DFT results

BaCl2·H2O (Pnma) by DFT-r2SCAN -> energy above hull 1 meV/atom, cohesive energy 4.03 eV/atom, density 3.32 g/cm³ [experiment: density = 3.28 g/cm³ (orthorhombic)]
C8H7ClN2 (C2/c) by r2SCAN+rVV10 -> energy above hull 330 meV/atom, cohesive energy 4.93 eV/atom, density 1.45 g/cm³
Al2CaSe4 (I422) by r2SCAN+rVV10 -> energy above hull 29 meV/atom, cohesive energy 4.30 eV/atom, density 3.91 g/cm³
Cl7CsPu2 (Cmmm) by r2SCAN+U -> energy above hull 6 meV/atom, density 4.30 g/cm³
CoV2O6 (P21/c) by r2SCAN+U -> energy above hull 32 meV/atom, density 4.60 g/cm³
BeLaN3Th (P21/m) by DFT-r2SCAN -> energy above hull 47 meV/atom, cohesive energy 6.19 eV/atom, density 7.69 g/cm³, formation energy with spin-orbit coupling -1.520 eV/atom
AlCr2InO6 (R3) by r2SCAN+U -> energy above hull 54 meV/atom, density 5.60 g/cm³
Cs3La2ErTe6 (C2/m) by r2SCAN+rVV10 (remark: 4f levels left out) -> energy above hull 6 meV/atom, density 5.40 g/cm³, formation energy with spin-orbit coupling -1.701 eV/atom
Rb2Pd3S4 (Fddd) by DFT-r2SCAN -> energy above hull 0.0 meV/atom, cohesive energy 3.71 eV/atom, density 4.57 g/cm³
BaO6Sc2Sr2 (I4/mmm) by DFT-r2SCAN -> energy above hull 55 meV/atom, cohesive energy 6.12 eV/atom, density 4.77 g/cm³
Ba2GdUO6 (C2/m) by r2SCAN+U -> energy above hull 0.0 meV/atom, density 7.58 g/cm³
Br2Cl6OsTl3 (C2/m) by r2SCAN+rVV10 -> energy above hull 92 meV/atom, cohesive energy 3.05 eV/atom, density 5.47 g/cm³, formation energy with spin-orbit coupling -0.800 eV/atom